DFT results

orthorhombic WPt (Pmma) / r²SCAN / cell volume (Z = 2): 61.23 Å³
Ti3Te4 (C2/m) / PET-OMat-S (machine-learned potential) / conventional cell volume (14 atoms): 342.2 Å³ / volume per atom: 24.44 Å³
rhombohedral Ge$_{2}$As$_{2}$STe$_{4}$ (R3m) / DFT-LDA / unit cell volume (hexagonal axes, Z = 3): 682.5 Å³
Cs2Mn(CO3)2 (R-3m) / r2SCAN+U / unit-cell volume (hexagonal axes): 521.7 Å³ / number of atoms in the cell: 33
trigonal PdAg$_{2}$ (P-3m1) / r²SCAN / cell volume V: 49.05 Å³ / number of formula units Z: 1
tetragonal TiGa$_{2}$ (I4$_{1}$/amd) / GGA-PBEsol / unit cell volume (Z = 8): 363.1 Å³
tetragonal Y$_{2}$PtZn (P4/mmm) / r²SCAN / conventional cell volume: 87.53 Å³ / number of atoms in the cell: 4 / volume per atom: 21.88 Å³
monoclinic Ag$_{2}$Te$_{17}$ (C2) / r2SCAN+rVV10 / unit cell volume: 1245 Å³ / number of formula units Z: 2